r²SCAN+rVV10 run on Sr2CaSnN (space group P4/mmm, #123) finished: density of states at the Fermi level with spin-orbit coupling = 0.55 per eV per atom
DFT (r2SCAN) run on nickel monoaluminide (space group Pmmn, #59) finished: minimum nickel–aluminum bond distance d_min = 2.45 Å
PBEsol+DMFT run on Gd2Mn2O7 (space group C2/m), -1.2% uniaxial strain along [100] finished: maximum PM-phase persistent d-shell moment = 2.809 Bohr magnetons, maximum instantaneous local moment of a d shell = 3.094 Bohr magnetons
r²SCAN+rVV10 run on Sr2P2Se6 (space group P21/c, #14) finished: stiffness coefficient c44 = 25.0 GPa, stiffness coefficient c55 = 22.2 GPa, stiffness coefficient c66 = 16.4 GPa, stiffness coefficient c15 = -3.3 GPa, stiffness coefficient c25 = 0.5 GPa, stiffness coefficient c35 = 1.7 GPa
DFT (r2SCAN) run on ZrTi2N (space group Cmmm, #65) finished: shear modulus = 96.2 GPa, modulus of elasticity = 237 GPa, lateral contraction ratio ν = 0.23, crystallographic density D_x = 5.51 g/cm3, bulk modulus −V(∂P/∂V) = 148 GPa, universal anisotropy index A^U = 0.45
DFT (r2SCAN) run on LaPtGe2 (space group Cmcm, #63) finished: density of electronic states at ε_F = 0.33 per eV per atom
r²SCAN+rVV10 run on GdZnInTe3 (space group Cmcm) finished: largest magnetic moment from the spin density integrated over an atomic sphere = 7.03 Bohr magnetons, stabilization energy of the best altermagnetic state over the best competing magnetic state = -0.3 meV per magnetic atom
PBEsol+DMFT run on FeGa (space group Pm-3m, #221) finished: maximum PM-phase persistent d-shell moment = 0.934 Bohr magnetons, maximum instantaneous local moment of a d shell = 1.938 Bohr magnetons, ratio of the quasiparticle effective mass to the band mass = 2.103
HSEsol run on Cd4Se3S (space group Pmn21) finished: calculated bandgap energy = 1.62 eV
DFT (r2SCAN) run on BeAu2Br4 (space group I-42m, #121) finished: lowest zone-centre optic mode frequency (negative when imaginary) = -32.56 cm⁻¹, average ε_∞ = 4.581, polarization-averaged long-wavelength refractive index = 2.140
hybrid DFT (HSE06) run on RaY2Mn2O7 (space group I4/mmm, #139) finished: max. abs. magnetic moment per Mn atom (within atomic spheres) = 3.49 Bohr magnetons
r²SCAN+U run on BaSrCrSnO6 (space group F-43m) finished: V/N = 12.7 Å³/atom